DFT results

non-crystalline 50Nb<sub>2</sub>O<sub>5</sub>·27La<sub>2</sub>O<sub>3</sub>·23Al<sub>2</sub>O<sub>3</sub> by r2SCAN+rVV10 (remark: a learned potential made the glass) → c<sub>v</sub> (harmonic, 500 K) 0.541 J/(g K), c<sub>v</sub> (harmonic, 600 K) 0.561 J/(g K)
monoclinic C<sub>4</sub>H<sub>6</sub>MnN<sub>6</sub>O<sub>3</sub> (space group P2<sub>1</sub>/c) by r2SCAN+rVV10 → convex hull distance ΔE<sub>hull</sub> 230 meV/atom, atomization energy per atom 4.67 eV/atom, mass per unit volume 1.85 g cm⁻³
La3NpO4Cl4 (space group P4mm) by r2SCAN meta-GGA → in-plane (ab) electron effective mass 2.1 mₑ, c-axis electron effective mass 21 mₑ
orthorhombic AuGeSr<sub>2</sub> (space group Amm2) by r2SCAN meta-GGA → electron-phonon coupling strength λ 0.459, mean free path of electrons at room temperature 4.471 nm
tetragonal Ca<sub>2</sub>Pt<sub>4</sub>Sb<sub>3</sub>Sn (space group P-4m2) by r2SCAN meta-GGA → color coordinate L* 75, a* (CIELAB colour) 0.00, colour coordinate b* 12, chroma C* 12
monoclinic BaCaMg<sub>2</sub> (space group C2/m) by r2SCAN meta-GGA → mean atomic volume 36.3 A^3/atom
tetragonal SSb<sub>2</sub>Sr<sub>4</sub> (space group I4/mmm) by r2SCAN+SOC → m<sub>e</sub>* 0.31 mₑ
FeNbO4 (space group C2/m) by r2SCAN meta-GGA → bulk elastic modulus 177 GPa